[DFT (r2SCAN)] amorphous ZrO2 with a crystalline Nb3Zn overlayer, with 4.5 interfacial O atoms per nm² (remark: a learned potential made the glass): work function of the metal surface exposed by separating the interface = 5.063 eV, W_sep (unrelaxed) = 3.555 J/m^2